{"compound": "W4LuNa5O16", "space_group": "I41/a", "method": "DFT-r2SCAN", "electron DOS mass mde [m_0]": 3.9, "effective density of states in the conduction band at 300 K [cm⁻³]": 1.9e+20, "E_CB2 − E_CB1 [eV]": 0.06, "valence-band hole effective mass [m_0]": 13, "mdh* [m_0]": 13, "VB effective density of states at 300 K [cm⁻³]": 1.1e+21}
{"compound": "RbZn4SbO7", "space_group": "P63mc", "method": "DFT-r2SCAN", "electron DOS mass mde [m_0]": 0.22, "effective density of states in the conduction band at 300 K [cm⁻³]": 2.5e+18, "E_CB2 − E_CB1 [eV]": 1.86, "valence-band hole effective mass [m_0]": 3.4, "mdh* [m_0]": 9.5, "VB effective density of states at 300 K [cm⁻³]": 7.3e+20}
{"compound": "La4Ge3S12", "space_group": "R3c", "method": "DFT-r2SCAN", "electron DOS mass mde [m_0]": 5.7, "effective density of states in the conduction band at 300 K [cm⁻³]": 3.4e+20, "E_CB2 − E_CB1 [eV]": 0.00, "valence-band hole effective mass [m_0]": 1.8, "mdh* [m_0]": 3.1, "VB effective density of states at 300 K [cm⁻³]": 1.3e+20}
{"compound": "GaLaSrO4", "space_group": "Cmcm", "method": "DFT-r2SCAN", "electron DOS mass mde [m_0]": 0.65, "effective density of states in the conduction band at 300 K [cm⁻³]": 1.3e+19, "E_CB2 − E_CB1 [eV]": 1.05, "valence-band hole effective mass [m_0]": 2.4, "mdh* [m_0]": 8.3, "VB effective density of states at 300 K [cm⁻³]": 6e+20}